Formula & Symmetry & System & Theory & Volume [Å³ per atom] \\
\hline
tetragonal BeHg$_{4}$Te$_{5}$ & I$\bar{4}$, #82 & - & PBEsol & 31.4 \\
tetragonal MoPd$_{9}$Zn$_{2}$ & P4/mmm, #123 & - & r²SCAN & 14.7 \\
tetragonal Ti$_{3}$Si$_{3}$Mo$_{2}$Ru$_{4}$ & I4/mmm, #139 & - & MS0 & 13.7 \\
orthorhombic Sc$_{3}$AsSe$_{2}$ & Immm, #71 & - & r²SCAN & 20.5 \\
monoclinic Na$_{4}$CdTeO$_{6}$ & C2, #5 & - & r²SCAN & 12.3 \\
rhombohedral K$_{2}$BaMo$_{2}$O$_{8}$ & R$\bar{3}$m, #166 & uniaxially strained by +2% along [1$\bar{1}$00] & PBEsol & 17.0 \\
Hg3ZnTe4 & Pm & -3.6% uniaxial strain along [100] & GAM & 36.8 \\
orthorhombic Ca$_{4}$ZnCu$_{5}$In$_{2}$ & Amm2, #38 & - & PET-OMAD-S (machine-learned potential) & 19.0 \\
cubic RhAsS & P2$_{1}$3, #198 & - & PET-MAD-S 1.6 (machine-learned potential) & 16.3 \\
AgAlSe2O8 & C2/m & - & MACE-MPA-0 (machine-learned potential) & 14.6 \\
monoclinic Na$_{2}$Ni$_{3}$(PO$_{4}$)$_{2}$(OH)$_{2}$ & C2/m, #12 & - & r2SCAN+U & 10.2 \\
tetragonal V$_{4}$GaSi & P4/mmm, #123 & - & r²SCAN & 13.3 \\